{"compound": "Fm-3m CaF2(111) on R-3m RbTmS2(0001)", "method": "r²SCAN+rVV10 with HSE06 band edges", "remark": "4f levels left out", "valence offset (film less substrate) [eV]": -6.97, "conduction offset (film less substrate) [eV]": -0.664}
{"compound": "orthorhombic Na₂PuCdSb₂", "space_group": "Pmc2₁, orthorhombic", "method": "hybrid DFT (HSE06)", "calculated band gap [eV]": 0.0}